Compound  Space group  Case  Theory  Result
ZnHfN2  P3m1  at 600 K  DFT-r2SCAN  κ$_{ph}$ ∥ a 4.5 W/(m·K); κ$_L$,b 4.5 W/(m·K); lattice part of the thermal conductivity along c 3.2 W/(m·K)
Dy$_3$NiGaSe$_7$  P6$_3$, no. 173  600 K  DFT-r2SCAN  frequency ω at which the normalized cumulative κ$_L$ of 100 nm grains reaches 50% 30 cm^-1; frequency ω at which the normalized cumulative κ$_L$ of 100 nm grains reaches 90% 81 cm^-1